AgC4NH3I in P-1 / r²SCAN+rVV10 / V_zz(Ag): -6.29 ×10²¹ V/m² / quadrupole asymmetry parameter for silver: 0.48 / V_zz(N): -7.04 ×10²¹ V/m² / quadrupole asymmetry parameter for nitrogen: 0.10 / N NQCC (absolute value): 3.48 MHz / highest ν_NQR(N): 2.70 MHz
ZnScInF6 in P312 / r2SCAN meta-GGA / V_zz(Zn): 0.85 ×10²¹ V/m² / quadrupole asymmetry parameter for zinc: 0.00 / Zn NQCC (absolute value): 2.49 MHz / highest ν_NQR(Zn): 0.748 MHz / V_zz(Sc): 1.24 ×10²¹ V/m² / quadrupole asymmetry parameter for scandium: 0.00
PtCoGe in P21/m / r2SCAN meta-GGA / V_zz(Co): 3.74 ×10²¹ V/m² / Co NQCC (absolute value): 38.0 MHz / highest ν_NQR(Co): 8.06 MHz / V_zz(Ge): -3.07 ×10²¹ V/m² / quadrupole asymmetry parameter for germanium: 0.44
BiCaF5 in P21/c / r2SCAN meta-GGA / V_zz(Ca): 1.87 ×10²¹ V/m² / quadrupole asymmetry parameter for calcium: 0.15 / Ca NQCC (absolute value): 1.84 MHz / highest ν_NQR(Ca): 0.394 MHz / V_zz(Bi): -21.2 ×10²¹ V/m² / quadrupole asymmetry parameter for bismuth: 0.37
ReNaRbBr6 in P-31c / r²SCAN+rVV10 / V_zz(Rb): -1.42 ×10²¹ V/m² / quadrupole asymmetry parameter for rubidium: 0.00 / Rb NQCC (absolute value): 4.59 MHz / highest ν_NQR(Rb): 2.30 MHz / V_zz(Na): 0.33 ×10²¹ V/m² / quadrupole asymmetry parameter for sodium: 0.01
Ga3Zr7Hf3Sb3 in P-62m / r2SCAN meta-GGA / V_zz(Hf): 9.05 ×10²¹ V/m² / quadrupole asymmetry parameter for hafnium: 0.48 / Hf NQCC (absolute value): 737 MHz / highest ν_NQR(Hf): 154 MHz / V_zz(Ga): 6.33 ×10²¹ V/m² / quadrupole asymmetry parameter for gallium: 0.85
Cu4Pd5Ti in P4/mmm / r2SCAN meta-GGA / V_zz(Ti): 2.01 ×10²¹ V/m² / quadrupole asymmetry parameter for titanium: 0.00 / Ti NQCC (absolute value): 12.0 MHz / highest ν_NQR(Ti): 2.57 MHz
Zn3CuY2 in Pmm2 / r2SCAN meta-GGA / V_zz(Cu): 7.17 ×10²¹ V/m² / quadrupole asymmetry parameter for copper: 0.16 / Cu NQCC (absolute value): 38.1 MHz / highest ν_NQR(Cu): 19.1 MHz
RuSnTe in P21/c / r2SCAN meta-GGA / V_zz(Sn): -33.7 ×10²¹ V/m² / quadrupole asymmetry parameter for tin: 0.14 / V_zz(Ru): 12.6 ×10²¹ V/m² / quadrupole asymmetry parameter for ruthenium: 0.92 / Ru NQCC (absolute value): 140 MHz / highest ν_NQR(Ru): 37.6 MHz
Ga4Zn3ScLa2 in P-4m2 / r2SCAN meta-GGA / V_zz(La): -6.93 ×10²¹ V/m² / quadrupole asymmetry parameter for lanthanum: 0.91 / La NQCC (absolute value): 34.5 MHz / highest ν_NQR(La): 6.73 MHz / V_zz(Sc): -1.80 ×10²¹ V/m² / quadrupole asymmetry parameter for scandium: 0.00
CaCuGa2Al in I-4m2 / r2SCAN meta-GGA / V_zz(Ca): 0.83 ×10²¹ V/m² / quadrupole asymmetry parameter for calcium: 0.00 / Ca NQCC (absolute value): 0.817 MHz / highest ν_NQR(Ca): 0.175 MHz / V_zz(Cu): -0.79 ×10²¹ V/m² / quadrupole asymmetry parameter for copper: 0.00
InGeMoO6 in P42nm / r²SCAN+U / V_zz(In): -7.35 ×10²¹ V/m² / quadrupole asymmetry parameter for indium: 0.94 / In NQCC (absolute value): 137 MHz / highest ν_NQR(In): 21.1 MHz / V_zz(Ge): -4.92 ×10²¹ V/m² / quadrupole asymmetry parameter for germanium: 0.70